First-principles data

BiPd₃ (001) surface [No. 51], outermost layer PdBi, subsurface 4 Pd and, on the other side, outermost layer 2 Pd, subsurface Pd₂Bi₂ by r²SCAN -> mean surface energy 0.95 J/m², mean tensile surface stress averaged over directions 1.7 N/m